Task: estimate the r2SCAN result for MnNiPdAl intermetallic (F-43m).
Answer: average volume per atom 13 Å3/atom

Task: estimate the HSE06 result for AlAsO3 (Pnma).
Answer: average volume per atom 10 Å3/atom